Calculated properties

Crystal, Symmetry, Functional, Volume [Å³ per atom]
Ru2YLaSi2, P4mm, PBEsol, 19.8
CuLaSi3, I4mm, r2SCAN, 17.8